1. Zr2Cu2Au in P4/mbm: r2SCAN meta-GGA DOS(E_F) (with SOC) 0.92 per eV per atom
2. tetragonal SmAu2Al2 in P4/nmm: r2SCAN meta-GGA DOS(E_F) (with SOC) 0.42 per eV per atom
3. monoclinic ZrTa5Ru6 in P2/m: r2SCAN meta-GGA DOS(E_F) (with SOC) 0.62 per eV per atom, atomization energy per atom with SOC 7.07 eV per atom
4. tetragonal Ca2Au4Zn3Ge in P-4m2: r2SCAN meta-GGA DOS(E_F) (with SOC) 0.36 per eV per atom
5. tetragonal ScRuSn2 in I4/mmm: r2SCAN meta-GGA DOS(E_F) (with SOC) 0.39 per eV per atom
6. orthorhombic La5PtAu2 in Pbam: r2SCAN meta-GGA DOS(E_F) (with SOC) 1.15 per eV per atom
7. orthorhombic Ta6Rh5Ir in Immm: r2SCAN meta-GGA DOS(E_F) (with SOC) 0.69 per eV per atom, atomization energy per atom with SOC 7.01 eV per atom
8. tetragonal Ta6MoPt in I4/mmm: r2SCAN meta-GGA DOS(E_F) (with SOC) 0.56 per eV per atom
9. B2 HfPt in Pm-3m: r2SCAN meta-GGA DOS(E_F) (with SOC) 0.70 per eV per atom, atomization energy per atom with SOC 6.58 eV per atom
10. hexagonal SrHfCu4Al2 in P-6m2: r2SCAN meta-GGA DOS(E_F) (with SOC) 0.37 per eV per atom
11. tetragonal Pd12Pt3Ag in P4/mmm: r2SCAN meta-GGA DOS(E_F) (with SOC) 1.40 per eV per atom
12. CaMnOsP2 in I-4m2: r2SCAN meta-GGA DOS(E_F) (with SOC) 0.40 per eV per atom, atomization energy per atom with SOC 4.74 eV per atom
13. tetragonal PdAu2Zn3 in P4/mmm: r2SCAN meta-GGA DOS(E_F) (with SOC) 0.28 per eV per atom
14. tetragonal Zr5AlPb2 in I4/mcm: r2SCAN meta-GGA DOS(E_F) (with SOC) 0.87 per eV per atom
15. ZrTaV2Ge2 in P4mm: r2SCAN meta-GGA DOS(E_F) (with SOC) 0.39 per eV per atom
16. monoclinic AgSn2SbTe4 in P2/m: r2SCAN+rVV10 DOS(E_F) (with SOC) 0.19 per eV per atom